DFT results

Within a thermal average over PBEsol's bands (fitted to HSE06's, with spin-orbit coupling), tetragonal SnMg2SiP4 [I-4, #82] is found to have a HSE06 conductivity effective mass of electrons of 0.463 m_0.